DFT results

| Formula | Symmetry | Theory | Bandwidth of hyperbolic dispersion [eV] | Average imaginary part of the interband relative permittivity (800–2500 nm) |
|---|---|---|---|---|
| tetragonal BaPtIn5 | P4/mmm, no. 123 | r²SCAN | 0.00 | 40 |
| BaFe2C2 | I4/mmm | r²SCAN | 0.00 | 24 |
| rhombohedral Ca2Pd3Sb | R-3m, no. 166 | r²SCAN | 0.00 | 35 |
| SrPdAlSi2 | I-4m2 | r²SCAN | 0.00 | 13 |
| Y6C2AsSe3 | C2/m | r²SCAN | 0.00 | 0.75 |
| tetragonal La2AgAu3Sn4 | P-4m2, no. 115 | r²SCAN | 0.00 | 26 |
| BaSrPtGa | R3m | r²SCAN+rVV10 | 0.00 | 26 |
| monoclinic V2Mo | C2/m, no. 12 | r²SCAN | 0.00 | 36 |
| orthorhombic RhAu3Zn7 | Cmcm, no. 63 | r²SCAN | 0.00 | 53 |
| tetragonal Y2RuRh | P4/mmm, no. 123 | r²SCAN | 0.00 | 26 |
| SrAu2Al | Pnma | r²SCAN | 0.00 | 43 |
| AgBi2PtO6 | R3 | r²SCAN | 0.00 | 4.4 |
| orthorhombic V12IrGe3 | Pmmm, no. 47 | r²SCAN | 0.00 | 60 |
| tetragonal Sc2MgPt | P4/mmm, no. 123 | r²SCAN | 0.00 | 32 |
| tetragonal Sc5NiPt4 | P4/mmm, no. 123 | r²SCAN | 0.00 | 8.6 |
| tetragonal MnNi9Ga2 | P4/mmm, no. 123 | r²SCAN | 0.00 | 46 |
| tetragonal Ca2PdAu | P4/mmm, no. 123 | r²SCAN | 0.00 | 27 |
| rhombohedral V2IrN | R-3m, no. 166 | r²SCAN | 0.00 | 54 |
| orthorhombic Nb12In3Al | Pmmm, no. 47 | r²SCAN | 0.00 | 45 |
| La6PdAg | I4/mmm | r²SCAN | 0.00 | 42 |
| monoclinic Ni3Sb2Te2 | C2/m, no. 12 | r²SCAN | 0.00 | 49 |
| hexagonal LaCo2Al | P63/mmc, no. 194 | r²SCAN | 0.00 | 35 |
| tetragonal SrMgPd2Al | I-4m2, no. 119 | r²SCAN | 0.00 | 37 |
| SrZnIn | Pnma | r²SCAN | 0.00 | 27 |
| orthorhombic Cu2IrO6 | Pnnm, no. 58 | r²SCAN | 0.00 | 29 |
| tetragonal Ca5Pd4Zn | P4/mmm, no. 123 | r²SCAN | 0.00 | 43 |
| orthorhombic TaNb12Al3 | Pmmm, no. 47 | r²SCAN | 0.00 | 64 |
| orthorhombic ScZnAl2 | Ama2, no. 40 | r²SCAN | 0.00 | 36 |
| orthorhombic Sc3GaS2 | Immm, no. 71 | r²SCAN | 0.00 | 24 |
| trigonal BaSrPd2P2 | P-3m1, no. 164 | r²SCAN | 0.76 | 10 |
| YCu2Ge2 | I4/mmm | r²SCAN | 0.00 | 27 |
| tetragonal Pt5CdGe | P4/mmm, no. 123 | r²SCAN | 0.00 | 39 |